Simulation summary

Calculations on Heusler MgNi2In with r²SCAN yield a states at the Fermi level per eV per atom of its element (Ni 3d) of 0.73, a states at the Fermi level per eV per atom of its element (In 5s) of 0.063 and a states at the Fermi level per eV per atom of its element (In 5p) of 0.46.